When a cubic CaSe(100)/cubic RbGeI3(110) junction, coincidence cell 2 is calculated with r2SCAN+rVV10, the work per unit area to separate the interface into two free surfaces is 0.208 J/m², the shortest film–substrate distance is 3.18 Å and the potential step due to the interface dipole is 0.000314 eV.
We ran PBEsol+DMFT on LiMgFeO3 in Imm2 and found that its largest paramagnetic-state d-shell local moment at long times is 4.702 μB and its largest instantaneous d-electron local moment is 4.729 μB.